Computed values

HfTiGe2Sb2 (space group P4mm) by r2SCAN → ε2^inter(0.5 eV) 21, ε2^inter(0.75 eV) 17, ε2^inter(1 eV) 17, ε2^inter(1.25 eV) 16, ε2^inter(1.5 eV) 16, ε2^inter(2 eV) 23
Ba3GeO (space group Pnma), O 1s core level by HSE06 → core-electron binding energy (CEBE) measured from the VB top 528.42 eV
Cs3Be2Br8 (space group R-3m) by HSE06 → calculated bandgap 0.00 eV
Cu6Zn3As4S12 (space group R3) by r2SCAN → highest polar LO phonon frequency 382 1/cm
CuAlSiSe4 (space group I-4), electrons by r2SCAN with spin–orbit coupling → 900 K Seebeck coefficient when doped to 1e+18 carriers per cubic centimeter -712 μV/K, 900 K Seebeck coefficient when doped to 1e+19 carriers per cubic centimeter -514 μV/K, 900 K Seebeck coefficient when doped to 1e+20 carriers per cubic centimeter -318 μV/K, 900 K Seebeck coefficient when doped to 1e+21 carriers per cubic centimeter -148 μV/K
intermetallic Sr2Bi3 (space group Immm) by r2SCAN+rVV10 → L* value 78, CIELAB a* -3, colour coordinate b* 1, C* 3
chromium ruthenium silicide (Cr6RuSi) (space group Pm-3), Mössbauer signal from 99Ru nuclei by r2SCAN → δ(Ru) relative to metallic Ru 0.23 mm/s, Ru Mössbauer quadrupole coupling constant e²qQ 0.43 mm/s, Vzz(Ru) 5.54 ×10²¹ V/m², electric field gradient asymmetry η at the ruthenium nucleus 0.00
ordered Sn0.8Ge0.2Se (space group I4) by r2SCAN+rVV10 → mean net atomic charge of Sn from Bader analysis 0.91 e, mean net atomic charge of Ge from Bader analysis 0.69 e, mean net atomic charge of Se from Bader analysis -0.87 e